{"formula": "Lu4In2O", "sg": "I4/mmm, no. 139", "xc": "r2SCAN", "conventional cell volume [Å³]": 324.8, "number of formula units Z": 2, "volume per atom [Å³]": 23.20}
{"formula": "PbSi2N4", "sg": "I-42d, no. 122", "xc": "GFN1-xTB (tight binding)", "conventional cell volume [Å³]": 351.0, "number of formula units Z": 4}
{"formula": "InGaN2", "sg": "P3m1", "xc": "GFN1-xTB (tight binding)", "unit cell volume [Å³]": 59.94, "number of atoms in the cell": 4}
{"formula": "Bi2FeAlO6", "sg": "R3, no. 146", "xc": "MACE-MPA-0 (machine-learned potential)", "cell volume (hexagonal axes) [Å³]": 370.7, "number of atoms in the cell": 30}
{"formula": "Mg4TiN4", "sg": "Cmcm, no. 63", "xc": "r2SCAN+rVV10", "unit cell volume [Å³]": 435.2, "number of atoms in the cell": 36}
{"formula": "Cd4Zn2SSe5", "sg": "P3m1, no. 156", "xc": "PBEsol", "unit cell volume (Z = 1) [Å³]": 308.0, "volume per atom [Å³]": 25.67}
{"formula": "RuS2", "sg": "P42/mnm, no. 136", "xc": "PET-MAD-S 1.6 (machine-learned potential)", "conventional cell volume [Å³]": 104.5, "number of atoms in the cell": 6}
{"formula": "NiCo2S4", "sg": "Fd-3m, no. 227", "xc": "PBEsol", "cell volume [Å³]": 777.7, "number of atoms in the cell": 56}